Calculations on BaIrGe₃ in I4mm, tetragonal with PBEsol with spin–orbit coupling yield a superconducting Tc for a Coulomb pseudopotential of 0.10 of 0.29 K and a superconducting Tc for a Coulomb pseudopotential of 0.16 of 0.00 K.